Calculated properties

## rhombohedral antimony
MACE-MPA-0 (machine-learned potential) results
unit cell volume (hexagonal axes): 194.2 Å³
number of atoms in the cell: 6

## HfIn2Pd4Sb2Ti3 in C2
PBEsol results
unit cell volume (24 atoms): 470.7 Å³
volume per atom: 19.61 Å³

## B-gadolinia
CHGNet 0.3.0 (machine-learned potential) results
unit cell volume (30 atoms): 444.0 Å³
volume per atom: 14.80 Å³

## CoTa in Cmcm
PBEsol results
unit cell volume: 111.2 Å³
number of atoms in the cell: 8
volume per atom: 13.90 Å³

## Ni3Ga2Sn2 in Cm
MACE-MPA-0 (machine-learned potential) results
unit cell volume (14 atoms): 230.6 Å³

## BaMoSe6Sr2 in P2
r2SCAN results
unit cell volume (40 atoms): 1191 Å³
volume per atom: 29.77 Å³

## CaO6PbTi2 in I-42m
MACE-MPA-0 (machine-learned potential) results
unit cell volume: 241.4 Å³
number of formula units Z: 2
volume per atom: 12.07 Å³

## Co2SiZn2 in P-3m1
r2SCAN-L results
unit cell volume: 64.60 Å³
number of formula units Z: 1

## Ga5Gd3Ni in P-62m
r2SCAN results
unit cell volume: 176.0 Å³
number of formula units Z: 1

## Al4Ni3Ru in P4/mmm
HSE06 results
unit cell volume (Z = 1): 96.78 Å³

## CaHgOSe in P3m1
PBEsol results
unit cell volume: 92.54 Å³
number of atoms in the cell: 4

## AgCo8 in I4/mmm
SOGGA results
unit cell volume (Z = 2): 197.7 Å³

## Cu2Hf4O in Fd-3m
r2SCAN results
unit cell volume (112 atoms): 1781 Å³

## ZrGeO4 in I41/a
LDA results
unit cell volume: 243.1 Å³
number of atoms in the cell: 24
volume per atom: 10.13 Å³

## S2Te4W3 in P1
optB88-vdW results
unit cell volume (Z = 1): 220.6 Å³

## Os5Ta16W11 in Im-3m
r2SCAN results
unit cell volume: 2111 Å³
number of formula units Z: 4

## aluminum antimonide (AlSb)
r2SCAN results
unit cell volume (8 atoms): 236.4 Å³
volume per atom: 29.55 Å³

## AgPt2Zn in Pmmm
LDA results
unit cell volume: 58.43 Å³
number of formula units Z: 1

## strontium niobium oxynitride (SrNbO2N) in P42/mcm
r2SCAN results
unit cell volume: 263.0 Å³
number of formula units Z: 4

## AgCoF6 in P-1
r2SCAN+U results
unit cell volume: 102.8 Å³
number of atoms in the cell: 8

## As3Br2Ca6Cl in P31m
PBE+D3(BJ) results
unit cell volume: 362.2 Å³
number of formula units Z: 1
volume per atom: 30.18 Å³

## CuSn2 in Fm-3m
PET-OMat-S (machine-learned potential) results
unit cell volume (Z = 4): 274.3 Å³

## sodium cyanamide (Na2CN2) in C2/m
r2SCAN results
unit cell volume (10 atoms): 126.8 Å³

## VReFe4 in F-43m
MACE-MPA-0 (machine-learned potential) results
unit cell volume (24 atoms): 287.9 Å³

## Ga2Pd5Si in Pbam
r2SCAN results
unit cell volume: 231.5 Å³
number of atoms in the cell: 16

## BiHLa2NO2SbTh2 in Pmm2
HSE06 results
unit cell volume (10 atoms): 213.2 Å³

## RhCu5Al6 in Pmmm
PBEsol results
unit cell volume: 155.1 Å³
number of atoms in the cell: 12

## Cu4MnZn5 in P4/mmm
r2SCAN results
unit cell volume (Z = 1): 128.3 Å³

## Ag12AuCu in Cmmm
PBEsol results
unit cell volume (28 atoms): 455.9 Å³

## LaBO3 in Pnma
r2SCAN results
unit cell volume (20 atoms): 247.9 Å³
volume per atom: 12.40 Å³

## Tl2Pb2Cu2GeSiO8 in P-1
r2SCAN+U results
unit cell volume: 569.3 Å³
number of formula units Z: 2
volume per atom: 17.79 Å³

## P2V3 in Pnma
r2SCAN results
unit cell volume (20 atoms): 259.4 Å³